Q: What does LDA give for WC-type molybdenum mononitride?
A: The unit cell volume (Z = 1) is 19.51 Å³.

Q: What does HSE06+D3 give for Ge(TeO₃)₂ (P2₁/c, monoclinic)?
A: The cell volume is 261.0 Å³ and the number of atoms in the cell is 18.

Task: estimate the PBE result for Tl₂YAuCl₆ (Fm3̄m, cubic).
Answer: conventional cell volume 1225 Å³ and number of formula units Z 4

Q: What does r²SCAN+U give for TiV₃O₉ (C2/m, monoclinic)?
A: The volume of the unit cell is 619.8 Å³, the number of formula units Z is 4 and the volume per atom is 11.92 Å³.

Task: estimate the r²SCAN+rVV10 result for TlAg2PdBr8 (P2/m).
Answer: unit cell volume 329.4 Å³ and number of atoms in the cell 12

Q: What does r2SCAN give for Hf2ZrIn (I4/mmm)?
A: The volume of the conventional unit cell is 176.3 Å³ and the number of atoms in the cell is 8.

Task: estimate the PBE result for Pb2BiNbO6 (P4/mmm).
Answer: unit cell volume 156.1 Å³ and number of atoms in the cell 10

Q: What does PBE+U give for HgV₃O₇ (R3̄, rhombohedral)?
A: The volume of the conventional unit cell (hexagonal axes) is 898.3 Å³, the number of formula units Z is 6 and the volume per atom is 13.61 Å³.

Task: estimate the PET-OMat-S (machine-learned potential) result for La₃P₂Se (C2/m, monoclinic).
Answer: volume of the conventional unit cell 334.4 Å³ and number of atoms in the cell 12

Q: What does r2SCAN give for ZrAgNi₄ (F4̄3m, cubic)?
A: The unit cell volume (24 atoms) is 311.4 Å³.

Task: estimate the r²SCAN+rVV10 result for Ba₂CrTaSe₆ (C2/m, monoclinic).
Answer: cell volume (40 atoms) 1038 Å³

Q: What does BLYP give for ZrS2 (P21/m)?
A: The volume of the unit cell is 131.8 Å³, the number of atoms in the cell is 6 and the volume per atom is 21.97 Å³.

Task: estimate the rev-vdW-DF2 result for TiSnSe₄ (Imm2, orthorhombic).
Answer: cell volume 295.4 Å³ and number of formula units Z 2

Task: estimate the SCAN result for B2 NbRu.
Answer: cell volume (Z = 1) 31.39 Å³

Q: What does r2SCAN give for Ba₂YBiO₆ (R3̄, rhombohedral)?
A: The conventional cell volume (hexagonal axes, Z = 3) is 475.8 Å³.

Task: estimate the MACE-MPA-0 (machine-learned potential) result for Ni₃Co₄Ga (P4/mmm, tetragonal).
Answer: unit cell volume 90.19 Å³ and number of formula units Z 1